Calculated properties

r²SCAN with HSE06 band edges gives Pd on CdSe(10-10) (remark: this method failed a lab check: a barrier's change between two contacts on one III–V crystal; this method failed a lab check: a barrier's change between two nitrides or other such compounds on Si or Ge) an electron barrier of 0.128 eV and a hole barrier of 1.29 eV. In experiments on Pd on CdSe, the Schottky barrier for electrons is 0.42 eV (n-type).
r²SCAN+rVV10 with HSE06 band edges predicts that Mo(110) on ZrO2(001) (baddeleyite structure) has an electron barrier of 1.27 eV.
r²SCAN+rVV10 with HSE06 band edges predicts that a Fm$\bar{3}$m Pt(110) contact on R3m CsGeI$_3$(11$\bar{2}$0) (remark: this method failed a lab check: a barrier's change between two metals on one substrate) has an electron barrier of 1.35 eV and a hole barrier of -0.285 eV.
r²SCAN with hybrid band edges predicts that a 4H-SiC channel with an amorphous B$_{0.6}$Tm$_{0.4}$O$_{1.5}$ dielectric (remark: a learned potential made the glass; this method failed a lab check: barrier for electrons; 4f levels left out) has an electron barrier of 1.616 eV.
r2SCAN gives Mg in place of Ga at the interface of Pd(001) on GaAs(001) (1.56×10¹⁴ per cm²) (remark: the Fermi level reaches a band edge; an idealized interface; this method failed its lab check on Si and Ge) an electron barrier of 0.92 eV and a hole barrier of 0.04 eV.
r²SCAN+rVV10 with HSE06 band edges predicts that W(110) in contact with CaTiO$_3$(100) (orthorhombic perovskite structure) has an electron barrier of 0.13 eV.
r²SCAN+rVV10 with HSE06 band edges gives the 1L InSe/Cd(0001) interface (remark: this method failed a lab check: a barrier's change between two contacts, against spectra) an electron barrier of 0.042 eV and a hole barrier of 2.37 eV.
r²SCAN with HSE06 band edges gives Ir deposited on ZnO(000$\bar{1}$) (remark: this method failed its lab check) an electron barrier of -0.19 eV and a hole barrier of 2.69 eV. In the lab, Ir on ZnO shows a Schottky barrier for electrons of 0.69 eV ((000-1) face, O-polar, ideality factor 1.58, I-V).
r²SCAN with HSE06 band edges predicts that YB$_{12}$ deposited on N-terminated diamond(001) (remark: this method failed its lab check) has an electron barrier of 1.00 eV and a hole barrier of 4.30 eV.
r²SCAN+rVV10 with HSE06 band edges predicts that a Fd$\bar{3}$m TiW(111) [bcc (111)] contact on I$\bar{4}$2d MgSiAs$_2$(100) (remark: this method failed a lab check: a barrier's change between two metals on one substrate) has an electron barrier of 0.58 eV and a hole barrier of 1.17 eV.
r²SCAN with HSE06 band edges predicts that CuGa$_2$ deposited on GaN(0001) (remark: this method failed its lab check) has an electron barrier of 1.33 eV and a hole barrier of 1.82 eV.
r²SCAN+rVV10 with HSE06 band edges gives a R$\bar{3}$m MoB$_2$(01$\bar{1}$2) contact on P4$_2$/mnm SnO$_2$(110) (remark: this method failed a lab check: a barrier's change between two metals on one substrate) an electron barrier of -0.447 eV and a hole barrier of 3.30 eV.